Simulation summary

r²SCAN predicts that NbNiTi in Ima2 has a Ti 3d partial density of states at the Fermi level per eV per Ti atom of 1.17, a Nb 4d partial density of states at the Fermi level per eV per Nb atom of 1.00 and a Ni 3d partial density of states at the Fermi level per eV per Ni atom of 0.34. r²SCAN predicts that SSeSr2 in R-3m has a lattice contribution to the thermal conductivity along a at room temperature (Boltzmann transport, r2SCAN functional) of 7.10 W m⁻¹ K⁻¹, a κ_L along b at room temperature (r2SCAN, phonon BTE) of 7.10 W m⁻¹ K⁻¹, a phonon thermal conductivity along the c axis at room temperature from r2SCAN Boltzmann transport calculations of 7.29 W m⁻¹ K⁻¹, a phonon mean free path at 50% cumulative lattice thermal conductivity at room temperature (BTE, r2SCAN) of 32.4 nm, an average LTC at room temperature excluding isotope scattering, from r2SCAN Boltzmann transport calculations of 7.30 W m⁻¹ K⁻¹ and a 4ph scattering rate Γ_4ph normalised by the total rate for heat-carrying modes at room temperature (BTE with r2SCAN force constants) of 9.8 %. HSE predicts that As vacancy in BaAs2O6 in C2/c (site 4e at 0 0.69 0.25) has an ε(0/1+) − E_v of 2.14 eV, an E_c − ε(0/1+) of 2.86 eV, an ε(1−/0) − E_v of 2.80 eV, an E_c − ε(1−/0) of 2.20 eV, an ε(2−/1−) − E_v of 2.84 eV and an E_c − ε(2−/1−) of 2.16 eV. revTPSS gives half-Heusler BiErPd an elastic stiffness coefficient c33 of 145 GPa, an elastic stiffness coefficient c44 of 44.4 GPa and an elastic stiffness coefficient c66 of 44.4 GPa.